With DFT-r2SCAN, we obtain for the (012) surface plane of PbLaBi3Nb2O11Te in C2/m a work function of 4.27 eV.

Calculations on the (001) surface plane of La2MgGa7 in P-4m2 (terminated by a half layer of La over Ga) with DFT-r2SCAN yield a work function of 2.99 eV.